Simulation summary

Formula	Symmetry	Theory	Result
orthorhombic NiAuSn2	Pmmn	r²SCAN	convex hull distance ΔE_hull 76 meV/atom; cohesive energy per atom 3.77 eV/atom; density of states at the Fermi level 0.43 per eV per atom; unenhanced Sommerfeld coefficient γ 4.04 mJ/(mol K²); volumetric mass density 10.22 g/cm^3; spin-orbit-corrected formation energy per atom -0.122 eV/atom
orthorhombic Mg4GaSn3	Pmm2	r²SCAN	convex hull distance ΔE_hull 130 meV/atom; cohesive energy per atom 2.50 eV/atom; density of states at the Fermi level 0.35 per eV per atom; unenhanced Sommerfeld coefficient γ 6.56 mJ/(mol K²); volumetric mass density 4.56 g/cm^3; spin-orbit-corrected formation energy per atom -0.070 eV/atom
tetragonal Ca2Au4ZnSi3	P-4m2	r²SCAN	convex hull distance ΔE_hull 6 meV/atom; cohesive energy per atom 3.85 eV/atom; density of states at the Fermi level 0.37 per eV per atom; unenhanced Sommerfeld coefficient γ 8.6 mJ/(mol K²); volumetric mass density 8.85 g/cm^3; spin-orbit-corrected formation energy per atom -0.548 eV/atom
V3Ni4As4	Pm	r²SCAN	convex hull distance ΔE_hull 0.0 meV/atom; cohesive energy per atom 4.49 eV/atom; density of states at the Fermi level 0.45 per eV per atom; unenhanced Sommerfeld coefficient γ 11.8 mJ/(mol K²); volumetric mass density 7.42 g/cm^3